First-principles data

Formula  Space group  Method  Theoretical band gap by G0W0, before the exciton [eV]
LaYO3  Ibca  G₀W₀@r²SCAN, before the exciton  5.76